DFT results

| crystal | space group | functional | Fröhlich coupling constant α for electrons | electron-polaron binding energy E_b [meV] | polaron mass for electrons [m_0] | Fröhlich α (holes) | polaronic binding energy of a hole [meV] | mean energy of the longitudinal polar phonons [meV] |
|---|---|---|---|---|---|---|---|---|
| HgZn3S4 | Pmn21 | DFT (r2SCAN) | 0.616 | 20 | 0.19 | 1.30 | 43 | 33 |